* Li3P (Fm-3m), temperature: 600, bands: hse06, doping: 21: r²SCAN's bands fitted to HSE06's (with spin-orbit coupling) band gap of the bands used, in HSE06 with spin-orbit coupling, negative for an overlap 2.13 eV